Task: estimate the PBEsol+DMFT result for PdPt2Sb2 (R-3m) (+1% uniaxial strain along [1-100]).
Answer: electronic specific heat coefficient 4.270 mJ/(mol K²)

Task: estimate the PBEsol+DMFT result for cubic RuBi2 (Fm-3m).
Answer: electronic specific heat coefficient 6.573 mJ/(mol K²)

Q: What does PBEsol+DMFT give for orthorhombic Nb5Pb (Cmmm)?
A: The electronic specific heat coefficient is 14.124 mJ/(mol K²).

Task: estimate the PBEsol+DMFT result for tetragonal SrTiPd2Al (I-4m2).
Answer: electronic specific heat coefficient 22.635 mJ/(mol K²)

Q: What does PBEsol+DMFT give for cubic LiScPdGe (P-43m)?
A: The electronic specific heat coefficient is 5.636 mJ/(mol K²).

Q: What does PBEsol+DMFT give for orthorhombic NbRh2Zn (Immm)?
A: The electronic specific heat coefficient is 7.812 mJ/(mol K²).

Q: What does PBEsol+DMFT give for tetragonal CoAu2Ni2 (I4mm) (on the lattice of CoPd2Ni2)?
A: The electronic specific heat coefficient is 81.40 mJ/(mol K²).

Task: estimate the PBEsol+DMFT result for the (1 0 0) tetragonal SrNiSiN surface (P4/nmm) (7.5 Å film).
Answer: electronic specific heat coefficient 1.900 mJ/(mol K²)

Q: What does PBEsol+DMFT give for Ti2TaIr (P42/mmc)?
A: The electronic specific heat coefficient is 11.548 mJ/(mol K²).

Q: What does PBEsol+DMFT give for tetragonal MoPt4 (I4/m) (+2.4% biaxial strain in the (001) plane)?
A: The electronic specific heat coefficient is 10.030 mJ/(mol K²).

Q: What does PBEsol+DMFT give for monoclinic Ta2CrMnCo2 (C2/m)?
A: The electronic specific heat coefficient is 20.694 mJ/(mol K²).

Q: What does PBEsol+DMFT give for tetragonal WRuIr2 (I4/mmm)?
A: The electronic specific heat coefficient is 6.728 mJ/(mol K²).

Q: What does PBEsol+DMFT give for rhombohedral TiTa2SnC4 (R3m)?
A: The electronic specific heat coefficient is 1.824 mJ/(mol K²).

Task: estimate the PBEsol+DMFT result for hexagonal Ta2TiB6 (P6/mmm).
Answer: electronic specific heat coefficient 5.211 mJ/(mol K²)

Task: estimate the PBEsol+DMFT result for V5Se4 (I4/m).
Answer: electronic specific heat coefficient 24.687 mJ/(mol K²)

Q: What does PBEsol+DMFT give for tetragonal LaHfPd2 (P4/mmm)?
A: The electronic specific heat coefficient is 7.700 mJ/(mol K²).